{"compound": "Al6Sb5As", "space_group": "Cm", "method": "DFT (PBEsol)", "hole mass (harmonic mean over directions) [m_e]": 0.180}
{"compound": "BaAg2SiO3Se", "space_group": "Cmm2", "system": "under biaxial strain of -2% in the (100) plane", "method": "DFT (PBEsol)", "remark": "doubtful", "hole mass (harmonic mean over directions) [m_e]": 1.188}
{"compound": "HgAl4As4Se", "space_group": "R3m", "system": "at the lattice parameters of HgGa4As4Se", "method": "DFT (PBEsol)", "hole mass (harmonic mean over directions) [m_e]": 0.242}
{"compound": "GaAl4As2P3", "space_group": "I-4m2", "method": "r2SCAN meta-GGA", "hole mass (harmonic mean over directions) [m_e]": 0.329, "shear modulus (Hill average) [GPa]": 50.34, "Young's modulus (Hill average) [GPa]": 126.1, "elastic constant C11 [GPa]": 162.2, "elastic constant C12 [GPa]": 31.43}
{"compound": "KHCl2", "space_group": "R-3m", "method": "r2SCAN meta-GGA", "hole mass (harmonic mean over directions) [m_e]": 2.032}
{"compound": "C14H16Cl2N2O6", "space_group": "P-1", "system": "+2.4% biaxial strain in the (100) plane, other dimensions held", "method": "rVV10", "remark": "doubtful: the result may have an error that comes from the set-up or the analysis", "hole mass (harmonic mean over directions) [m_e]": 4.248}
{"compound": "C4H8N10S8", "space_group": "P-1", "method": "r²SCAN+D3(BJ)", "remark": "doubtful", "hole mass (harmonic mean over directions) [m_e]": 2.381}
{"compound": "K3MgCdBiO6", "space_group": "C2", "method": "DFT (PBEsol)", "remark": "doubtful", "hole mass (harmonic mean over directions) [m_e]": 1.979}
{"compound": "Zn3S2Te", "space_group": "P3m1", "method": "GLLB-SC", "hole mass (harmonic mean over directions) [m_e]": 0.284}
{"compound": "BaAl2O4", "space_group": "P6322", "system": "-1.2% biaxial strain in the (0001) plane", "method": "r2SCAN meta-GGA", "remark": "doubtful", "hole mass (harmonic mean over directions) [m_e]": 2.118}
{"compound": "HgGeO3", "space_group": "R-3c", "method": "r2SCAN meta-GGA", "hole mass (harmonic mean over directions) [m_e]": 1.984}
{"compound": "BaTaNO2", "space_group": "P4mm", "method": "MS0", "remark": "doubtful", "hole mass (harmonic mean over directions) [m_e]": 1.558}
{"compound": "La2InGaO6", "space_group": "C2/m", "method": "r2SCAN meta-GGA", "remark": "doubtful", "hole mass (harmonic mean over directions) [m_e]": 1.660}
{"compound": "FrRbAg2TeSe", "space_group": "C2/m", "method": "HISS", "hole mass (harmonic mean over directions) [m_e]": 0.248, "energy of mixing from FrRbAg2Te2 and FrRbAg2Se2 in the P-3m1 structure [meV/atom]": 6.318}
{"compound": "Sn2H2Cl4", "space_group": "P21/c", "method": "rVV10", "hole mass (harmonic mean over directions) [m_e]": 1.812}
{"compound": "C10H15N3O8", "space_group": "P1", "method": "rev-vdW-DF2", "remark": "doubtful", "hole mass (harmonic mean over directions) [m_e]": 3.317}